compound; symmetry; case; theory; remark; result
Sr2YMn3O8; P4/mmm, tetragonal; at a temperature of 300 K; r2SCAN+U; "metallic, and in good metals electrons carry most of the heat; the lattice part leaves out scattering by electrons, so may be too high"; "lattice component of thermal conductivity (κl) 4.6 W/m-K; lattice thermal conductivity without isotope scattering 4.6 W/m-K; phonon thermal conductivity for a grain size of 100 nm 3.8 W/m-K; lattice heat diffusivity 1.6 mm²/s; volumetric heat capacity at constant volume 2.81 MJ/(m³ K); anharmonic phonon line width in % of frequency (heat-capacity-weighted average) 3.8"
half-Heusler NbIrSn; -; holes; HSE06 with spin–orbit coupling; -; "maximum power factor divided by relaxation time at room temperature 32 ×10¹⁰ W/(m K² s); maximum power factor divided by relaxation time at 600 K 98 ×10¹⁰ W/(m K² s); maximum power factor divided by relaxation time at 900 K 150 ×10¹⁰ W/(m K² s)"
CsHo2Ag3Te5; Cmcm, orthorhombic; at a temperature of 300 K; r2SCAN+rVV10; -; "lattice component of thermal conductivity (κl) 0.73 W/m-K; lattice thermal conductivity without isotope scattering 0.73 W/m-K; phonon thermal conductivity for a grain size of 100 nm 0.57 W/m-K; lattice heat diffusivity 0.55 mm²/s; volumetric heat capacity at constant volume 1.33 MJ/(m³ K); anharmonic phonon line width in % of frequency (heat-capacity-weighted average) 5.5"
La5PtAg4; P4/mmm, tetragonal; -; DFT-r2SCAN; -; DOS(EF) 0.84 per eV per atom
SrCu2Sb2O4Se2; I4/mmm, tetragonal; -; r2SCAN+rVV10; -; "reflectivity at 450 nm 19 %; reflectivity at 550 nm 14 %; reflectivity at 633 nm 6 %; reflectivity at 650 nm 6 %"
KSrCoH6; F-43m, cubic; strontium antisite on the potassium site, assuming phase equilibrium with the bulk decomposition products; r2SCAN with HSE06 band edges; further charges may be stable; formation energy E_f of the defect with charge +1 for a Fermi level at the top of the valence band -3.92 eV
YAgCr2O8; I-4, tetragonal; -; r2SCAN with spin–orbit coupling; "The undoped crystal's own electrons and holes change the coefficient by 10 μV/K or more up to 10¹⁸ per cm³ at 900 K, and the second set's often at heavier doping and lower temperature too. Those values hang on the gap, and on giving electrons and holes the same relaxation time. r2SCAN usually makes a gap too narrow. HSE06 gives these bands a gap of 2.37 eV; The holes are so heavy that they may hop rather than move in bands, which the calculation assumes"; intrinsic carrier density at 900 K 2.4e+17 cm⁻³
Sc8C2N3; C2/m, monoclinic; -; DFT-r2SCAN; -; "absorptive part of the interband relative permittivity at 0.5 eV 19; absorptive part of the interband relative permittivity at 0.75 eV 17; absorptive part of the interband relative permittivity at 1 eV 9.6; absorptive part of the interband relative permittivity at 1.25 eV 7.2; absorptive part of the interband relative permittivity at 1.5 eV 8.9; absorptive part of the interband relative permittivity at 2 eV 12"
TiCuAuAl; F-43m, cubic; -; DFT-r2SCAN; -; "C11 168 GPa; C12 146 GPa; C44 78.7 GPa"
LaCuSi; P63/mmc; -; HSE06 with spin–orbit coupling; -; "thermoelectric power of the undoped crystal at room temperature -13 μV/K; thermoelectric power of the undoped crystal at 600 K -25 μV/K; thermoelectric power of the undoped crystal at 900 K -31 μV/K"
CuInHfSeS2; Cmcm, orthorhombic; -; DFT-HSE06; -; "ε_inf 9.24; refractive index 3.04; double refraction 0.195; reflectance in the transparent region below the gap 0.255; electronic polarizability αe 23.3 Å³ per formula unit"
Rb2AmCl5; Pnma; -; r2SCAN+rVV10; -; μ0M 0.30 T
Pb2VO2F5; P-1, triclinic; holes; HSE06 with spin–orbit coupling; -; "Seebeck coefficient S at T = 900 K and doping concentration 1e+18 cm⁻³ 754 μV/K; Seebeck coefficient S at T = 900 K and doping concentration 1e+19 cm⁻³ 556 μV/K; Seebeck coefficient S at T = 900 K and doping concentration 1e+20 cm⁻³ 357 μV/K; Seebeck coefficient S at T = 900 K and doping concentration 1e+21 cm⁻³ 160 μV/K"
CaLa2ScTe4; P2/m, monoclinic; -; r2SCAN+rVV10; -; interband ε2 averaged over 800–2500 nm 4.9
ThNiPH; P4/nmm, tetragonal; -; DFT-r2SCAN; -; "average QTAIM atomic volume of Th 20.3 Å^3; average QTAIM atomic volume of Ni 11.3 Å^3; average QTAIM atomic volume of P 18.7 Å^3; average QTAIM atomic volume of H 7.4 Å^3"
scottyite (BaCu2Si2O7); -; (001) surface plane, top layer 2 O, then 2 Cu, from the bulk band edges; DFT-r2SCAN; -; surface electron affinity 4.2 eV
LaBSe3; P21/c, monoclinic; -; DFT-r2SCAN; -; valence-band separation Ev1 − Ev2 0.22 eV
MgZrO3; R-3; -; DFT-r2SCAN; -; enthalpy of formation -3.4 eV atom⁻¹
W2MoS2Se2Te2; P3m1, trigonal; (0001)-plane biaxial strain: +3%, cell clamped out of plane; SevenNet-0+D3(BJ) (machine-learned potential); -; "strain energy 25.22 meV per atom; mean in-plane normal stress in the tension-positive convention 6.071 GPa"
Ba2CaTeO6; Fm-3m, cubic; europium incorporated on the calcium sublattice; r2SCAN with HSE06 band edges; further charges may be stable; "ε(0/1+) − Ev 3.34 eV; Ec − ε(0/1+) 1.88 eV; ε(2-/0) − Ev 4.71 eV; Ec − ε(2-/0) 0.51 eV"
TiNbMnFe; P4mm; -; DFT-r2SCAN; -; "unscreened Drude plasma frequency ħω_p 3.41 eV; lowest principal unscreened plasma frequency 2.64 eV; lowest bulk plasmon energy 10.87 eV; opaque-surface solar absorptance α_sol 40 %; visible light transmission (VLT) through a 10 nm film 11 %; hyperbolic spectral bandwidth Δ(ħω) 0.00 eV"
C6H9GdO9; P21, monoclinic; -; r2SCAN+rVV10; -; K0 24 GPa
Ta5Pt3; Cmmm; -; DFT-PBEsol; -; enthalpy of formation -0.5 eV atom⁻¹
Ca2SiN2; Cmce; -; DFT-r2SCAN; -; "Ca-3d N(EF) per eV per Ca atom 0.025; Si-3p N(EF) per eV per Si atom 0.070; N-2p N(EF) per eV per N atom 0.034"